Bi<sub>0.54</sub>La<sub>0.26</sub>Hf<sub>0.2</sub>O<sub>1.6</sub> glass | r2SCAN+rVV10 (remark: a learned potential made the glass) | electronic contribution to the dielectric constant: 4.72 | static permittivity ε<sub>s</sub>: 24.1